formula, symmetry, functional, result
triclinic C12H5N5O2S6, P-1, r2SCAN+rVV10, unit-cell volume 771.0 Å³; number of formula units Z 2
tetragonal Al2Os2RuGe3, P-4n2, DFT-r2SCAN, unit cell volume 474.6 Å³; number of formula units Z 4; volume per atom 14.83 Å³
cubic ZnAuAgSc, F-43m, DFT-r2SCAN, unit-cell volume (16 atoms) 277.0 Å³
tetragonal TaSi2, I4/mmm, MACE-MPA-0 (machine-learned potential), unit cell volume (6 atoms) 87.39 Å³
cubic FeCrTa2, Pm-3m, DFT-r2SCAN, cell volume (16 atoms) 230.9 Å³
monoclinic ThMgIBr5, Cm, rVV10, conventional cell volume (Z = 2) 568.7 Å³; volume per atom 35.54 Å³
cubic ordered LiI0.25Br0.75, Pm-3m, DFT-PBEsol, unit-cell volume 171.5 Å³; number of atoms in the cell 8; volume per atom 21.44 Å³
hexagonal GaAuO2, P6_3/mmc, PET-MAD-S 1.6 (machine-learned potential), volume of the conventional unit cell 96.32 Å³; number of formula units Z 2
tetragonal Ga2CdSiAs4, I-42m, r2SCAN+rVV10, unit cell volume 369.6 Å³; number of atoms in the cell 16
rhombohedral NbTaNa2O6, R3, DFT-r2SCAN, volume of the unit cell (hexagonal axes) 384.3 Å³; number of atoms in the cell 30
3C-Ag, -, GFN1-xTB (tight binding), cell volume 75.62 Å³; number of atoms in the cell 4
monoclinic BiScS3, P2_1/m, r2SCAN+rVV10+SOC, volume of the conventional unit cell (10 atoms) 254.5 Å³
tetragonal Ir6NdB2C, I4/mmm, r2SCAN+rVV10, unit cell volume (Z = 2) 269.0 Å³
monoclinic BiSbTe2O7, C2/m, DFT-HSE06, conventional cell volume 764.0 Å³; number of formula units Z 4; volume per atom 17.36 Å³
orthorhombic Ag3InO2, Cmce, DFT-PBEsol, unit cell volume 444.1 Å³; number of atoms in the cell 24; volume per atom 18.50 Å³
tetragonal MoZrGe4, P4/mmm, DFT-PBEsol, volume of the unit cell (6 atoms) 97.20 Å³
Zn4SeTe3, R3m, PET-MAD-S 1.6 (machine-learned potential), unit cell volume (hexagonal axes) 649.6 Å³; number of atoms in the cell 24
Ta2WB2, Pmmn, DFT-r2SCAN, unit cell volume (10 atoms) 121.7 Å³
In3GaTe4, R-3m, DFT-r2SCAN, unit cell volume (hexagonal axes) 698.5 Å³; number of formula units Z 3
tetragonal HfSc2Mg, P4/mmm, DFT-r2SCAN, unit cell volume 93.68 Å³; number of atoms in the cell 4; volume per atom 23.42 Å³
TaW2MoN4, P3m1, PET-OMAD-S (machine-learned potential), volume of the conventional unit cell (8 atoms) 95.22 Å³; volume per atom 11.90 Å³
orthorhombic Cu5W, Cmmm, DFT-PBEsol, unit-cell volume 146.0 Å³; number of atoms in the cell 12
trigonal Ga2InB3N6, P3m1, DFT-PBE, cell volume 112.8 Å³; number of formula units Z 1
orthorhombic Al2PAs, Pmc2_1, PET-OMAD-S (machine-learned potential), unit cell volume 173.0 Å³; number of formula units Z 2; volume per atom 21.62 Å³